DFT results

Sr2AuZn4Ga3 (space group No. 115) by DFT (r2SCAN) -> Au 5d orbital occupancy per atom 9.7, gold 5d band centre (filled states only, Fermi level at zero) -4.81 eV, Zn 3d orbital occupancy per atom 10, zinc 3d band centre (filled states only, Fermi level at zero) -7.48 eV, Ga 4s orbital occupancy per atom 1.6, gallium 4s band centre (filled states only, Fermi level at zero) -6.25 eV
Ni3Co3Te8 (space group No. 166) by DFT (r2SCAN) -> Te 5p orbital occupancy per atom 4.2, tellurium 5p band centre (filled states only, Fermi level at zero) -3.78 eV
Zr2Ni2Cu (space group No. 71) by DFT (r2SCAN) -> Zr 4d orbital occupancy per atom 3.2, zirconium 4d band centre (filled states only, Fermi level at zero) -2.27 eV, Ni 3d orbital occupancy per atom 8.8, nickel 3d band centre (filled states only, Fermi level at zero) -2.41 eV, Cu 3d orbital occupancy per atom 9.7, copper 3d band centre (filled states only, Fermi level at zero) -3.27 eV
Zr4Ta2Ga3C3 (space group No. 15) by DFT (r2SCAN) -> Zr 4d orbital occupancy per atom 2.9, zirconium 4d band centre (filled states only, Fermi level at zero) -2.72 eV, Ta 5d orbital occupancy per atom 3.8, tantalum 5d band centre (filled states only, Fermi level at zero) -3.06 eV, Ga 4s orbital occupancy per atom 1.2, gallium 4s band centre (filled states only, Fermi level at zero) -6.20 eV
Na3La2CeTe6 (space group No. 12) by r2SCAN+rVV10 -> La 5d orbital occupancy per atom 1.8, La 4f orbital occupancy per atom 0.2, band center ε_4f − E_VBM of occupied La states -1.53 eV, Ce 5d orbital occupancy per atom 1.8, Ce 4f orbital occupancy per atom 1.2, band center ε_4f − E_VBM of occupied Ce states -0.13 eV
olivine Mn2GeS4 by DFT (r2SCAN) -> Mn 3d orbital occupancy per atom 5.3, band center ε_3d − E_VBM of occupied Mn states -2.95 eV, Ge 4s orbital occupancy per atom 1.2, band center ε_4s − E_VBM of occupied Ge states -10.99 eV, Ge 4p orbital occupancy per atom 2.2, S 3p orbital occupancy per atom 4.8
In2Sn2S3 (space group No. 15) by r2SCAN+rVV10 -> In 5s orbital occupancy per atom 1.5, indium 5s band centre (filled states only, Fermi level at zero) -4.46 eV, In 5p orbital occupancy per atom 1.3, Sn 5s orbital occupancy per atom 1.7, tin 5s band centre (filled states only, Fermi level at zero) -6.63 eV, Sn 5p orbital occupancy per atom 1.8
Ca4SiI4 (space group No. 12) by r2SCAN+rVV10 -> Si 3p orbital occupancy per atom 4.6, band center ε_3p − E_VBM of occupied Si states -0.82 eV, I 5p orbital occupancy per atom 5.7, band center ε_5p − E_VBM of occupied I states -4.40 eV
CsSbSe2 (space group No. 14) by r2SCAN+rVV10 -> Cs 5p orbital occupancy per atom 6.0, band center ε_5p − E_VBM of occupied Cs states -8.20 eV, Sb 5s orbital occupancy per atom 1.8, band center ε_5s − E_VBM of occupied Sb states -8.43 eV, Sb 5p orbital occupancy per atom 2.6, Se 4p orbital occupancy per atom 4.7
LiUBrF4 (space group C2/m) by r2SCAN+U -> F 2p orbital occupancy per atom 5.5, band center ε_2p − E_VBM of occupied F states -4.68 eV
ScRhAgAu (space group No. 47) by DFT (r2SCAN) -> Sc 3d orbital occupancy per atom 1.8, scandium 3d band centre (filled states only, Fermi level at zero) -3.09 eV, Rh 4d orbital occupancy per atom 8.6, rhodium 4d band centre (filled states only, Fermi level at zero) -2.34 eV, Ag 4d orbital occupancy per atom 9.8, silver 4d band centre (filled states only, Fermi level at zero) -5.50 eV
TlCaZrF7 (space group No. 63) by DFT (r2SCAN) -> F 2p orbital occupancy per atom 5.6, band center ε_2p − E_VBM of occupied F states -2.26 eV
CaRhGa4 (space group No. 63) by DFT (r2SCAN) -> Rh 4d orbital occupancy per atom 8.4, rhodium 4d band centre (filled states only, Fermi level at zero) -2.72 eV, Ga 4s orbital occupancy per atom 1.2, gallium 4s band centre (filled states only, Fermi level at zero) -6.16 eV, Ga 4p orbital occupancy per atom 2.1, gallium 4p band centre (filled states only, Fermi level at zero) -3.19 eV
LiC5H3O4N2·H2O (space group No. 1) by r2SCAN+rVV10 -> C 2p orbital occupancy per atom 2.1, band center ε_2p − E_VBM of occupied C states -5.44 eV, O 2p orbital occupancy per atom 4.8, band center ε_2p − E_VBM of occupied O states -3.01 eV, N 2p orbital occupancy per atom 3.6, band center ε_2p − E_VBM of occupied N states -5.69 eV
Mn2Pd9In (space group No. 123) by DFT (r2SCAN) -> In 5p orbital occupancy per atom 1.9, indium 5p band centre (filled states only, Fermi level at zero) -3.70 eV
lutetium hafnate (Lu2Hf2O7) (space group No. 12) by DFT (r2SCAN) -> O 2p orbital occupancy per atom 4.9, band center ε_2p − E_VBM of occupied O states -1.84 eV
K2TlUTe4 (space group No. 10) by r2SCAN+rVV10 -> K 3p orbital occupancy per atom 6.0, potassium 3p band centre (filled states only, Fermi level at zero) -14.07 eV, Tl 6s orbital occupancy per atom 1.7, thallium 6s band centre (filled states only, Fermi level at zero) -4.68 eV, Tl 6p orbital occupancy per atom 1.3, U 6d orbital occupancy per atom 2.5
TlGdW2O8 (space group No. 15) by DFT (r2SCAN) -> Gd 4f orbital occupancy per atom 7.1, band center ε_4f − E_VBM of occupied Gd states -2.35 eV, W 5d orbital occupancy per atom 3.1, band center ε_5d − E_VBM of occupied W states -4.12 eV, O 2p orbital occupancy per atom 4.8, band center ε_2p − E_VBM of occupied O states -2.40 eV
Zr3NiPt2Zn3 (space group P-62m) by DFT (r2SCAN) -> Zr 4d orbital occupancy per atom 3.2, zirconium 4d band centre (filled states only, Fermi level at zero) -2.53 eV, Ni 3d orbital occupancy per atom 9.0, nickel 3d band centre (filled states only, Fermi level at zero) -1.85 eV, Pt 5d orbital occupancy per atom 8.9, platinum 5d band centre (filled states only, Fermi level at zero) -4.16 eV
Au3SnP7 (space group No. 11) by DFT (r2SCAN) -> P 3p orbital occupancy per atom 3.5, band center ε_3p − E_VBM of occupied P states -5.15 eV
TlInSiF6 (space group No. 156) by DFT (r2SCAN) -> In 5p orbital occupancy per atom 0.4, band center ε_5p − E_VBM of occupied In states -4.24 eV, Si 3p orbital occupancy per atom 0.7, band center ε_3p − E_VBM of occupied Si states -6.20 eV, F 2p orbital occupancy per atom 5.6, band center ε_2p − E_VBM of occupied F states -4.13 eV
Sc6SbAs3S2 (space group No. 12) by DFT (r2SCAN) -> As 4s orbital occupancy per atom 1.6, arsenic 4s band centre (filled states only, Fermi level at zero) -11.49 eV, As 4p orbital occupancy per atom 4.1, arsenic 4p band centre (filled states only, Fermi level at zero) -3.35 eV, S 3p orbital occupancy per atom 4.8, sulfur 3p band centre (filled states only, Fermi level at zero) -5.09 eV
NH4In(C2O4)2·2H2O (space group P6222) by r2SCAN+rVV10 -> N 2p orbital occupancy per atom 4.2, band center ε_2p − E_VBM of occupied N states -6.31 eV, H 1s orbital occupancy per atom 0.4, band center ε_1s − E_VBM of occupied H states -6.43 eV, In 5s orbital occupancy per atom 0.6, band center ε_5s − E_VBM of occupied In states -6.10 eV
AgSbTe (space group No. 12) by r2SCAN+rVV10 -> Ag 4d orbital occupancy per atom 9.9, silver 4d band centre (filled states only, Fermi level at zero) -4.51 eV, Sb 5s orbital occupancy per atom 1.8, antimony 5s band centre (filled states only, Fermi level at zero) -9.17 eV, Sb 5p orbital occupancy per atom 3.1, antimony 5p band centre (filled states only, Fermi level at zero) -3.20 eV